| Crystal | Space group | Method | Remark | Result |
|---|---|---|---|---|
| CoTeO4 | P-421m | r²SCAN+rVV10 | - | unit cell volume 131.5 Å³; number of formula units Z 2; volume per atom 10.96 Å³ |
| Ga4SnGeTe2 | I-42m, tetragonal | r²SCAN+rVV10 | - | volume of the unit cell 444.2 Å³; number of formula units Z 2 |
| La6As3BiSb2 | C2/m | PBEsol | - | unit-cell volume 752.9 Å³; number of formula units Z 2 |
| InAl3PSb3 | Pmm2, orthorhombic | SOGGA11 | - | conventional cell volume 226.0 Å³; number of atoms in the cell 8 |
| WNi2Ag | P4/mmm, tetragonal | PBEsol | - | unit-cell volume (Z = 1) 52.82 Å³ |
| Na4AlGe | P4/nmm, tetragonal | PBEsol | - | conventional cell volume 687.4 Å³; number of atoms in the cell 24 |
| Ni9GaGe2 | P-3m1, trigonal | r2SCAN | - | conventional cell volume 132.5 Å³; number of atoms in the cell 12 |
| EuTmCuS3 | Cmcm, orthorhombic | r2SCAN | - | unit cell volume 497.0 Å³; number of formula units Z 4 |
| SiCl4 | I-43m, cubic | r²SCAN+D3(BJ) | doubtful: two programs disagree under rev-vdW-DF2 | unit cell volume 323.6 Å³; number of formula units Z 2 |
| Pt3Au2Cu | P-3m1, trigonal | r²SCAN+rVV10 | - | unit-cell volume (6 atoms) 91.37 Å³ |
| Ni9Si4B2 | I-42m, tetragonal | r2SCAN | - | unit cell volume (30 atoms) 303.6 Å³ |
| BeHgSn2As4 | I-42m | MACE-MPA-0 (machine-learned potential) | - | conventional cell volume (Z = 2) 412.6 Å³ |
| Sb2O2(SO4) | P21212 | PBE | - | unit cell volume (Z = 2) 370.1 Å³; volume per atom 20.56 Å³ |
| Ca2HgZnTe4 | I-42m | r2SCAN | - | cell volume 604.0 Å³; number of formula units Z 2 |
| cubic Cs2AgSbCl6 | - | PBEsol | - | conventional cell volume 1180 Å³; number of atoms in the cell 40 |
| RbReO4 | I41/a, tetragonal | r2SCAN | - | unit cell volume (Z = 4) 450.2 Å³ |
| AgI | P63/mmc, hexagonal | r²SCAN+D4 | - | unit cell volume 395.4 Å³; number of formula units Z 6; volume per atom 32.95 Å³ |
| BiNbO4 | P-1, triclinic | r2SCAN | - | conventional cell volume 330.0 Å³; number of atoms in the cell 24; volume per atom 13.75 Å³ |
| Ir3O5 | Pmmm, orthorhombic | r2SCAN | - | conventional cell volume (8 atoms) 109.3 Å³ |
| Hf3GeO8 | P-4m2, tetragonal | PET-OMAD-S (machine-learned potential) | - | unit cell volume (12 atoms) 128.4 Å³ |
| PuNi3-type YNi3 | - | r2SCAN | - | unit-cell volume (hexagonal axes) 508.3 Å³; number of atoms in the cell 36; volume per atom 14.12 Å³ |
| FeIr3 | P2/m, monoclinic | HSE06 | - | unit cell volume (4 atoms) 55.26 Å³ |
| LiCu2Zn | P4/mmm, tetragonal | optB86b-vdW | - | cell volume (Z = 1) 49.68 Å³ |
| AlB2-type ZrB2 | - | HSE06 | - | volume of the conventional unit cell (Z = 1) 30.46 Å³ |